[HSE] FeClF [#131]: calculated Eg^dir = 4.39 eV
[r²SCAN] Ca2Zn6Ga [P-3m1], (10-10) surface, ending in Zn over Ca: work function Φ = 2.89 eV
[r2SCAN with HSE06 band edges] film of crystalline TaTc on HfO2, with 4.5 O/nm² at the interface (remark: a learned potential made the glass; doubtful): ΦBp = 3.814 eV
[r2SCAN with HSE06 band edges] MgSe2O5 [Pbcn], Cl on O's site, site 4c at 0 0.43 0.25 (remark: further charges may be stable): number of unpaired electrons per defect of charge +1 = 0.00, number of unpaired electrons per defect of charge 0 = 1, number of unpaired electrons per defect of charge -1 = 0.00
[r²SCAN] La2Mg3Zn2 [#12]: unscreened intraband plasma energy = 3.01 eV, lowest unscreened intraband plasma energy over electric-field directions = 2.76 eV, first (lowest) plasmon energy = 11.19 eV, plasmonic figure of merit −ε′/ε″ at 633 nm = 0.41, solar absorptivity of the opaque material = 35 %, VLT (10 nm film) = 22 %
[r²SCAN] LiBC4N4 [#215], (110)-oriented surface: surface formation energy = 0.24 J m-2
[r2SCAN+rVV10] amorphous Pb–Te–O (20 at.% Pb, 20 at.% Te and 60 at.% O) (remark: a learned potential made the glass): constant-volume specific heat (harmonic approximation, 500 K) = 0.301 kJ/(kg K), constant-volume specific heat (harmonic approximation, 600 K) = 0.308 kJ/(kg K)
[HSE] La3CoSb [#221]: lowest optical-branch frequency at the BZ center (negative for an imaginary mode) = 64.67 cm⁻¹
[r2SCAN+SOC] BiSb3Te6 [Imm2], (100) surface, 6.5 Å film (remark: doubtful: it includes the strain energy of another functional's geometry): surface formation energy = 0.21 J m-2
[r2SCAN+rVV10] Im-3m W(111) on top of P6_3/mmc V2AlC(0001): W_sep = 4.77 J m-2, shortest distance across the interface = 2.39 Å, contact potential difference = -0.615 eV
[r2SCAN + spin-orbit coupling] LiTiO(AsO4) [Pnma]: magnitude of the valence-band spin splitting = 0.00 meV, linear spin-splitting coefficient for holes = 0.00 eV Å, SOC-induced conduction-band spin splitting = 0.00 meV, linear spin-splitting coefficient of the conduction band = 0.00 eV Å
[r2SCAN+U] PbVO3 [#99]: Néel transition temperature = 26 K, MFA critical temperature Tc = 62 K, θCW = -62 K [experiment: Néel temperature = 45 K (ceramic)]
[r2SCAN+rVV10] C22H20N2O8 [#2]: Vzz at the N nucleus = 2.78 ×10²¹ V/m², asymmetry parameter of the electric field gradient at N = 0.18, magnitude of e²qQ/h at the N site = 1.37 MHz, highest NQR transition frequency for N = 1.09 MHz
[r²SCAN] AgMg(SeO3)2 [#12]: conduction-band density-of-states effective mass = 8.2 mₑ, CB effective density of states at 300 K = 5.9e+20 cm^-3, energy distance to the next-lowest conduction band with the same spin orientation = 3.16 eV, mh = 7.7 mₑ, hole density-of-states effective mass = 14 mₑ, effective DOS Nv (T = 300 K) = 1.2e+21 cm^-3
[r2SCAN+rVV10 with HSE06 band edges] Fm-3m RbH(100)/Pm-3m BaSnO3(100) heterojunction, fit 2: valence-band offset (film minus the substrate) = -0.0562 eV, conduction-band offset (film minus the substrate) = 1.26 eV
[r2SCAN+U] Sr2CoFeO6 [#65]: Fermi-level density of states = 0.15 per eV per atom